formula; symmetry; theory; result
Li2BiNi3O8; R-3; r2SCAN+U; "unit-cell volume (hexagonal axes) 447.7 Å³; number of formula units Z 3; volume per atom 10.66 Å³"
Nb2CN; R-3m; LDA; "cell volume (hexagonal axes) 254.7 Å³; number of formula units Z 6"
Hg2OS; I-42d; PBEsol; "volume of the conventional unit cell 339.0 Å³; number of atoms in the cell 16; volume per atom 21.19 Å³"
CsAuI2Br; I4/mmm; r2SCAN+rVV10; cell volume V (20 atoms) 761.2 Å³
Ti3Co4Cu; R-3m; HSE06; "conventional cell volume (hexagonal axes) 289.7 Å³; number of atoms in the cell 24; volume per atom 12.07 Å³"
MoCoGe; Pnma; r2SCAN; "volume of the unit cell 159.4 Å³; number of atoms in the cell 12; volume per atom 13.28 Å³"
CuTi15O32; C2/m; r2SCANh; "unit cell volume 987.8 Å³; number of atoms in the cell 96"
LiNbO3; P4mm; r2SCAN; "cell volume V (5 atoms) 62.56 Å³; volume per atom 12.51 Å³"